1. NbAu2 (space group No. 191), substitutional antimony on the niobium site (SbNb), dopant: Sb, 16.7%: r2SCAN meta-GGA near-Fermi-level density of states (DOS, window half-width ≈ 0.4 eV) 0.448 states/eV per atom